WC run on Mo6As5P in No. 189 finished: cell volume (Z = 1) = 188.0 Å³, volume per atom = 15.67 Å³
r²SCAN run on Mn3Pt7 in No. 65 finished: cell volume = 298.8 Å³, number of formula units Z = 2
r²SCAN run on LaCoNb2N4 in No. 63 finished: cell volume (32 atoms) = 375.0 Å³
PBEsol run on YScNb2O8 in No. 3 finished: cell volume = 138.8 Å³, number of atoms in the cell = 12
HSE06 run on LaCuSi3 in No. 42 finished: cell volume = 355.8 Å³, number of formula units Z = 4
r²SCAN run on Rb13K4CuC18O18N18 in No. 1 finished: cell volume = 1153 Å³, number of atoms in the cell = 72
PBEsol run on wurtzite InN in P63mc finished: cell volume (Z = 2) = 61.57 Å³, volume per atom = 15.39 Å³
PBEsol run on BaGaAlO4 in No. 173 finished: cell volume = 213.2 Å³, number of atoms in the cell = 14, volume per atom = 15.23 Å³
PBEsol+D3(BJ) run on InGa2Te3 in No. 12 finished: cell volume (24 atoms) = 714.2 Å³
PET-OMat-S+D3(BJ) (machine-learned potential) run on SbTaCl8 in No. 65 finished: cell volume = 545.4 Å³, number of formula units Z = 2
HSE06+D3 run on In2PbBr6 in No. 146 finished: cell volume (hexagonal axes) = 1049 Å³, number of atoms in the cell = 27
r2SCAN+rVV10 run on KTl2(CO3)Cl in No. 194 finished: cell volume = 312.2 Å³, number of atoms in the cell = 16